DFT results

Crystal & Space group & Case & Theory & Remark & Result \\
\hline
monoclinic Ge$_2$Y & Cm & - & r2SCAN & - & elastic constant (C46) -4.0 GPa \\
orthorhombic Al$_8$Ir$_2$W(001) surface & Immm & film thickness 11.0 Å & r2SCAN & - & work function 4.79 eV \\
tetragonal AlGaP$_2$ & P$\bar{4}$m2 & neutral Ga vacancy defect (VGa), Ga-rich conditions & r2SCAN & - & formation energy 4.90 eV \\
triclinic FeP$_4$Si$_4$ & P1 & Ge substitutional on P (GeP), Wyckoff position 1a at (0.63, 0.4, 0.12), chemical potentials most favourable to the defect & r²SCAN with HSE06 band edges & - & formation energy with Fermi level in mid gap 1.18 eV \\
monoclinic As$_2$La$_4$SbTe & P2/m & - & r²SCAN+rVV10 & metallic, and in good metals electrons carry most of the heat & bulk over shear modulus 1.72; longitudinal sound speed 4.32 km/s; transverse sound speed 2.47 km/s; mean sound speed 2.75 km/s; Debye temperature 258 K; minimum lattice thermal conductivity 0.51 W/(m K) \\
trigonal CdO$_3$Sr$_2$ & P$\bar{3}$m1 & - & LDA & - & volume 14.9 Å³/atom \\
BaPbF4 & P4/mmm & - & r2SCAN & - & volume 18.5 Å³/atom \\
rhombohedral Cu$_3$S$_3$TeV & R3m & - & r2SCAN & - & strongest Raman line 415 cm-1; strongest Raman line percent of area 19; strongest Raman line efficiency 2100 ×10⁻⁹ per cm per sr; total Raman efficiency 11000 ×10⁻⁹ per cm per sr; mean electronic permittivity 7.78 \\
monoclinic IrK$_3$Na$_2$O$_6$ & C2/m & - & r2SCAN & - & cohesive energy with spin-orbit coupling 3.73 eV/atom \\
Fe4Al & I4/m & - & PBEsol & - & formation energy -0.10 eV/atom \\
TaNbCS2 & C2/m & - & rVV10 & - & lowest optical phonon at the zone centre (negative if imaginary) 95.16 cm⁻¹ \\
tetragonal CaMg$_2$Pd$_9$ & P4/mmm & - & r2SCAN & - & wavelength (dip in reflectance) 480 nm; reflectance (dip in reflectance) 53 % \\
monoclinic Hf$_3$Si$_8$Ti$_5$ & Pm & - & PET-OMat-S (machine-learned potential) & - & shear modulus (Hill average) 91.01 GPa; Young's modulus (Hill average) 226.4 GPa; Poisson's ratio (Hill average) 0.244 \\
hexagonal B$_2$Rh$_3$Yb & P6/mmm & - & r2SCAN & - & field gradient Vzz (Rh) 3.32 ×10²¹ V/m²; field gradient's asymmetry (Rh) 0.59; field gradient Vzz (B) 0.05 ×10²¹ V/m²; field gradient's asymmetry (B) 0.00; quadrupole coupling size (B) 0.053 MHz; highest NQR line (B) 0.027 MHz \\
tetragonal CuPd$_2$Sc$_3$ & P4/mmm & - & PBEsol & - & resistivity from phonons at 300 K (in the basal plane) 14.42 μΩ cm; resistivity from phonons at 300 K (along c) 23.46 μΩ cm; electron-phonon coupling constant λ 0.388; electrons' mean free path at 300 K 6.193 nm \\
cubic AlGa$_3$Sb$_4$ & P$\bar{4}$3m & conduction electrons & r²SCAN with spin–orbit coupling & The undoped crystal's own electrons and holes change the coefficient by 10 μV/K or more up to 10¹⁸ per cm³ at 600 K and up to 10¹⁹ at 900 K, and the second set's often at heavier doping and lower temperature too. Those values hang on the gap, and on giving electrons and holes the same relaxation time. r2SCAN usually makes a gap too narrow. HSE06 gives these bands a gap of 0.83 eV & Seebeck coefficient at 900 K (doping 1e+18 per cm³) -269 μV/K; Seebeck coefficient at 900 K (doping 1e+19 per cm³) -340 μV/K; Seebeck coefficient at 900 K (doping 1e+20 per cm³) -182 μV/K; Seebeck coefficient at 900 K (doping 1e+21 per cm³) -93 μV/K \\
Tb3Cu3Sb4 & I-43d & C on Sb's site, in the growth that favours it most & r²SCAN with HSE06 band edges & - & formation energy with Fermi level at valence band top (charge +1) 4.52 eV; formation energy with Fermi level at valence band top (charge 0) 4.38 eV; formation energy with Fermi level at valence band top (charge -1) 4.74 eV \\
triclinic C$_{28}$H$_{28}$P$_6$ & P$\bar{1}$ & - & r²SCAN+rVV10 & - & energy above hull 142 meV/atom; cohesive energy 4.88 eV/atom; density 1.40 g/cm³ \\
monoclinic O$_7$SnTi$_3$ & P2$_1$/m & conduction electrons & HSE06 with spin–orbit coupling & - & highest power factor over relaxation time (300 K) 11 ×10¹⁰ W/(m K² s); highest power factor over relaxation time (600 K) 22 ×10¹⁰ W/(m K² s); highest power factor over relaxation time (900 K) 26 ×10¹⁰ W/(m K² s) \\
triclinic C$_{11}$H$_{15}$NO$_5$ & P$\bar{1}$ & - & r²SCAN+rVV10 & - & distance to the next valence band 0.42 eV \\
monoclinic AsIrP & P2$_1$/c & - & r²SCAN with spin–orbit coupling & The undoped crystal's own electrons and holes change the coefficient by 10 μV/K or more up to 10¹⁸ per cm³ at 900 K, and the second set's often at heavier doping and lower temperature too. Those values hang on the gap, and on giving electrons and holes the same relaxation time. r2SCAN usually makes a gap too narrow. HSE06 gives these bands a gap of 1.30 eV & undoped Seebeck coefficient with scattering by density of states (600 K) 552 μV/K; undoped Seebeck coefficient with scattering by density of states (900 K) 356 μV/K \\
cubic N$_3$Ti$_4$ & I4$_1$32 & - & r2SCAN & - & formation energy -1.75 eV/atom \\
GeNb2Te4 & P21/c & start: HSE06 & G₀W₀@HSE06 & - & least direct gap by G0W0 from HSE06 0.60 eV; excess of the least direct gap over the band gap by G0W0 from HSE06 0.34 eV \\
triclinic KS$_5$SiTa & P$\bar{1}$ & - & HSE06 & - & theoretical band gap 1.62 eV \\